DFT results

Compound, Functional, Remark, Result
Fm-3m TiN(100) on Pnma Cs2S(100), r2SCAN+rVV10, this method failed a lab check: work of separation, work of separation 0.283 J/m²
W(110) on LiF(110), r2SCAN+rVV10, this method failed a lab check: a work of adhesion's change between two substrates, work of separation 0.720 J/m²; work of adhesion (at most twice the metal's surface energy) 0.715 J/m²; contact angle 145 degrees
Pm-3m YZn(111) on R-3m Bi2Te3(0001), r2SCAN+rVV10, this method failed a lab check: work of separation, work of separation 2.20 J/m²
CuAu(101) on B-terminated ScB2(11−21), r2SCAN+rVV10, -, work of separation 2.99 J/m²; work of adhesion (at most twice the metal's surface energy) 2.81 J/m²; contact angle 0 degrees; spacing 1.71 Å
GaAs(110) with a SnTe(110) overlayer, r2SCAN+rVV10, -, work of separation 0.418 J/m²; shortest distance across 2.63 Å; interface dipole -0.416 eV
SrAu2O4(110) with a ZnSiAs2(110) overlayer, r2SCAN+rVV10, -, work of separation 2.06 J/m²; shortest distance across 1.63 Å; interface dipole 0.51 eV
"Fm-3m Au(100) on Pnma PbCl2(100), fit 3", r2SCAN+rVV10, this method failed a lab check: work of separation, work of separation 0.427 J/m²
"cubic CdSe(110) with a LiGa(110) overlayer, fit 2", r2SCAN+rVV10, this method failed a lab check: work of separation, work of separation 0.999 J/m²
Ag(111) with an AuSn(0001) overlayer, r2SCAN+rVV10, -, work of separation 1.43 J/m²; shortest distance across 2.63 Å; contact potential -0.35 eV
hexagonal BN(0001) with a ZrH2(101) overlayer, r2SCAN+rVV10, this method failed a lab check: work of separation, work of separation 0.371 J/m²
ZrS3(001) with a BaF2(110) overlayer, r2SCAN+rVV10, -, work of separation 0.263 J/m²; shortest distance across 3.20 Å; interface dipole -0.0589 eV
LaGa2(0001) with a Ti3Al(0001) overlayer, r2SCAN+rVV10, -, work of separation 3.30 J/m²; shortest distance across 2.57 Å; contact potential 0.0412 eV
MgF2(110) with a Pt2Si3(0001) overlayer, r2SCAN+rVV10, this method failed a lab check: work of separation, work of separation 0.486 J/m²
HfS2(0001) with a MgO2H2(0001) overlayer, r2SCAN+rVV10, -, work of separation 0.25 J/m²; shortest distance across 2.40 Å; interface dipole -0.60 eV
P4/nmm LaCuOSe(100) on F-43m GaAs(110), r2SCAN+rVV10, -, work of separation 0.545 J/m²; shortest distance across 2.52 Å; interface dipole -1.12 eV
V(110) on Zr-terminated CaZrO3(010), r2SCAN+rVV10, this method failed a lab check: a work of adhesion's change between two substrates, work of separation 2.28 J/m²; work of adhesion (at most twice the metal's surface energy) 2.28 J/m²; contact angle 103 degrees
Co(0001) on CeO2(111), r2SCAN+rVV10, this method failed a lab check: a work of adhesion's change between two substrates, work of separation 1.86 J/m²; work of adhesion (at most twice the metal's surface energy) 1.86 J/m²; contact angle 106 degrees
P6/mmm BaAg5(11-21) on P21/m Pt6Si5(001), r2SCAN+rVV10, -, work of separation 2.16 J/m²; shortest distance across 2.58 Å; contact potential -1.89 eV
P63/mmc Os(0001) on Fddd TiSi2(001), r2SCAN+rVV10, -, work of separation 5.50 J/m²; shortest distance across 2.50 Å; contact potential 1.83 eV
TiC(100) with a FeRh(100) overlayer, r2SCAN+rVV10, -, work of separation 4.55 J/m²; shortest distance across 2.03 Å; contact potential -0.235 eV
Ir(001) on MoSi2(001), r2SCAN+rVV10, this method failed its lab check, work of separation 5.53 J/m²; work of adhesion (at most twice the metal's surface energy) 5.53 J/m²; contact angle 56 degrees
t-ZrO2(001) with a PrMg(100) overlayer, r2SCAN+rVV10, this method failed a lab check: work of separation, work of separation 1.54 J/m²
Mg2Ge(111) with a FeNi(101) overlayer, r2SCAN+rVV10, this method failed a lab check: work of separation, work of separation 1.92 J/m²
LaAsTe(001) with an Al(110) overlayer, r2SCAN+rVV10, this method failed a lab check: work of separation, work of separation 1.02 J/m²